DFT results

r2SCAN gives Nb1 Ta1 Ti1 in P3m1 a hull distance of 35 meV atom⁻¹, an atomization energy per atom of 6.33 eV/atom, a D(EF) of 1.21 per eV per atom, a bare Sommerfeld coefficient of 8.58 mJ/(mol K²), a density of 10.04 g/cm3 and a formation enthalpy with spin-orbit coupling of 0.029 eV/atom.

PBEsol gives Cu3Au-type TiZn3 a mean linear thermal expansivity at 300 K of 13.85 ×10⁻⁶ K⁻¹, an average Grüneisen parameter at 300 K of 1.710, a constant-pressure heat capacity at 300 K of 98.36 J/(mol K) and a S_298.15 of 133.92 J/(mol K).